First-principles data

NaSr<sub>2</sub>NpTe<sub>4</sub> (sodium strontium neptunium telluride) (No. 10) was studied in r2SCAN+rVV10, where its volume equals 34.7 Å³/atom.
Within LDA, AgAuIn<sub>2</sub>Se<sub>4</sub> (silver gold indium selenide) (No. 82) is found to have a computed band gap of 0.00 eV.
Fr<sub>2</sub>AgCuF<sub>6</sub> (francium silver copper fluoride) (No. 139) was studied in r2SCAN, where its electrons per atom (filled shells, Ag 4d) equals 9.8, its band centre from the valence band top (filled shells, Ag 4d) equals -1.28 eV, its electrons per atom (filled shells, Cu 3d) equals 8.8, its band centre from the valence band top (filled shells, Cu 3d) equals -3.54 eV, its electrons per atom (filled shells, F 2p) equals 5.7 and its band centre from the valence band top (filled shells, F 2p) equals -2.75 eV.
Within r2SCAN, Ba2NbOS3 (Immm) is found to have an elastic constant (C44) of 28.3 GPa, an elastic constant (C55) of 16.4 GPa and an elastic constant (C66) of 55.3 GPa.
La<sub>2</sub>Pt<sub>4</sub>In<sub>3</sub>Ge (lanthanum platinum indium germanide) (No. 115) was studied in r2SCAN, where its electrons per atom (filled shells, In 5s) equals 1.2, its band centre from the Fermi level (filled shells, In 5s) equals -6.13 eV, its electrons per atom (filled shells, In 5p) equals 2.1, its band centre from the Fermi level (filled shells, In 5p) equals -3.08 eV, its electrons per atom (filled shells, Ge 4s) equals 1.4 and its band centre from the Fermi level (filled shells, Ge 4s) equals -8.75 eV.
Within r2SCAN, LiSrAl<sub>3</sub>N<sub>4</sub> (strontium lithium nitridoaluminate) (No. 2) is found to have an elastic constant (C24) of 11.4 GPa, an elastic constant (C25) of -0.3 GPa, an elastic constant (C26) of 2.9 GPa, an elastic constant (C34) of 10.4 GPa, an elastic constant (C35) of -3.1 GPa and an elastic constant (C36) of 3.2 GPa.
Within r2SCAN+rVV10 with HSE06 band edges, a Ba interstitial in Ba<sub>3</sub>TiS<sub>5</sub> (barium titanium sulfide) (No. 140) (remark: further charges may be stable) is found to have an emission width at 300 K (hole capture at charge +1) of 0.38 eV.
Within r2SCAN, Sc<sub>2</sub>TaMn<sub>5</sub>B<sub>2</sub> (scandium tantalum manganese boride) (No. 127) is found to have a field gradient Vzz (Sc) of -0.34 ×10²¹ V/m², a field gradient's asymmetry (Sc) of 0.62, a quadrupole coupling size (Sc) of 1.80 MHz, a highest NQR line (Sc) of 0.370 MHz, a field gradient Vzz (Ta) of -8.26 ×10²¹ V/m² and a field gradient's asymmetry (Ta) of 0.00.
The (111) surface plane of half-Heusler IrMnSb (top layer Mn, then Ir) was studied in r2SCAN, where its work function equals 3.76 eV.
AlVO4 (I-4) was studied in r2SCAN, where its strongest Raman line equals 1043 cm-1, its strongest Raman line percent of area equals 43, its strongest Raman line efficiency equals 130 ×10⁻⁹ per cm per sr, its total Raman efficiency equals 290 ×10⁻⁹ per cm per sr and its mean electronic permittivity equals 2.47.
the Ti-Zn-Al compound Ti<sub>2</sub>ZnAl (No. 123) was studied in r2SCAN, where its resistivity times mean free path along worst axis equals 20.6 ×10⁻¹⁶ Ω m² and its spin polarisation of current equals -1 %.
Gd<sub>2</sub>O<sub>2</sub>(CO<sub>3</sub>) (gadolinium oxycarbonate) (No. 40) was studied in r2SCAN, where its energy above hull equals 0.0 meV/atom, its cohesive energy equals 6.72 eV/atom and its density equals 6.66 g/cm³.
A Si-on-Cu antisite defect in monoclinic Cu<sub>2</sub>S<sub>3</sub>Si (site 4a: 0 0.09 0) was studied in r2SCAN with HSE06 band edges (remark: further charges may be stable), where its transition level above valence band (+3/+1) equals 0.36 eV, its transition level below conduction band (+3/+1) equals 2.09 eV, its transition level above valence band (+1/-1) equals 1.44 eV and its transition level below conduction band (+1/-1) equals 1.02 eV.
Within r2SCAN, MgCdZn<sub>2</sub>Se<sub>4</sub> (magnesium cadmium zinc selenide) (No. 121) is found to have a lattice thermal conductivity in its best direction at 300 K by the Boltzmann equation in r2SCAN of 7.63 W/(m K).
Within r2SCAN, the Bi<sub>3</sub>Ta–amorphous SiO<sub>2</sub> interface (remark: a learned potential made the glass) is found to have an effective work function of 4.05 eV, a work function of the parted electrode of 4.05 eV and a unrelaxed work of separation of 0.032 J/m².
Within r2SCAN+rVV10, C<sub>12</sub>H<sub>12</sub>N<sub>2</sub>O<sub>3</sub>S (No. 2) is found to have a bulk over shear modulus of 2.05, a longitudinal sound speed of 3.82 km/s, a transverse sound speed of 2.08 km/s, a mean sound speed of 2.32 km/s, a Debye temperature of 325 K and a minimum lattice thermal conductivity of 0.99 W/(m K).
AlBe<sub>7</sub>Ge<sub>4</sub>La<sub>8</sub>Si<sub>4</sub> (No. 186) was studied in r2SCAN, where its energy of formation equals -0.67 eV/atom.
BiFTe (No. 156) was studied in r2SCAN+rVV10, where its hole mass (harmonic mean over directions) equals 0.456 m_e.
Ca2IrPtN (P4/mmm) was studied in r2SCAN, where its states at Fermi level with spin-orbit coupling equals 0.28 per eV per atom and its cohesive energy with spin-orbit coupling equals 4.85 eV/atom.
Within r2SCAN, Ca<sub>2</sub>GeNSr (No. 123) is found to have a permittivity at 633 nm (ε1) of 4.1 and a permittivity at 633 nm (ε2) of 1.5.
Na<sub>2</sub>HgNiF<sub>7</sub> (sodium mercury nickel fluoride) (No. 74) was studied in HSE06, where its sizes of the largest moments within atomic spheres (Ni) equals 0.85 μB.
La<sub>2</sub>I<sub>5</sub> (lanthanum iodide) (No. 11) was studied in r2SCAN+rVV10, where its elastic constant (C44) equals 17.1 GPa, its elastic constant (C55) equals 14.2 GPa, its elastic constant (C66) equals 13.4 GPa, its elastic constant (C15) equals -4.8 GPa, its elastic constant (C25) equals -2.6 GPa and its elastic constant (C35) equals -8.2 GPa.
Zn(OH)F (zinc hydroxyfluoride) (No. 62) was studied in r2SCAN (remark: without LO-TO splitting), where its top optical phonon equals 3686 cm-1.
K<sub>6</sub>PuO<sub>6</sub> (potassium plutonium oxide) (No. 148) was studied in r2SCAN+U, where its electrons per atom (filled shells, K 3p) equals 5.9, its band centre from the valence band top (filled shells, K 3p) equals -13.52 eV, its electrons per atom (filled shells, Pu 6d) equals 1.6, its band centre from the valence band top (filled shells, Pu 6d) equals -3.00 eV, its electrons per atom (filled shells, Pu 5f) equals 4.7 and its band centre from the valence band top (filled shells, Pu 5f) equals -1.95 eV.
Within r2SCAN, AsBaFMn (No. 129) is found to have a rms displacement along one axis at 0 K (Ba) of 0.038 Å, a rms displacement along one axis at 0 K (Mn) of 0.046 Å, a rms displacement along one axis at 0 K (As) of 0.043 Å and a rms displacement along one axis at 0 K (F) of 0.065 Å.
As on Si's site next to a vacancy of Si in α-quartz SiO2 (P3221) was studied in PBE0 (remark: As_Si–v_Si(-1) has rearranged away from the named sites; the host may rearrange around As_Si–v_Si(-1); the host may rearrange around v_Si(-2)), where its binding energy (positive if they attract) (As_Si(+1) + v_Si(-2) → As_Si–v_Si(-1)) equals 3.67 eV.
Within r2SCAN+rVV10, C4H6FO6Tb (C2/m) (remark: 4f levels left out) is found to have an exfoliation energy of 39.2 meV/Å², an exfoliation energy of 48 meV/atom, a layer ionisation energy of 6.87 eV and a layer electron affinity of 1.59 eV.
the Sr-Cd-Tl compound Sr<sub>4</sub>CdTl<sub>3</sub> (No. 139) was studied in r2SCAN, where its states at the Fermi level per eV per atom of its element (Sr 4d) equals 0.43, its states at the Fermi level per eV per atom of its element (Cd 4d) equals 0.008, its states at the Fermi level per eV per atom of its element (Tl 6s) equals 0.043 and its states at the Fermi level per eV per atom of its element (Tl 6p) equals 0.76.
Within r2SCAN, Ge<sub>3</sub>O<sub>8</sub>Si (No. 154) (600 K) is found to have a median free path (heat carriers) of 28 nm, a median speed (heat carriers) of 3.0 km/s and a median lifetime (heat carriers) of 8.4 ps.
As<sub>4</sub>Cl<sub>2</sub>Cu<sub>2</sub>S<sub>3</sub> (No. 11) was studied in r2SCAN+rVV10, where its bulk modulus equals 25 GPa.
Within HISS+SOC, HgCd2Zn3Te6 (P3m1) is found to have a lowest optical phonon at the zone centre (negative if imaginary) of 20.37 cm⁻¹.
The (100) surface plane of YBi<sub>12</sub>O<sub>20</sub> (yttrium bismuth oxide) (No. 197) (top layer 2 O, then 2 Bi) was studied in r2SCAN, where its surface energy equals 0.55 J/m2.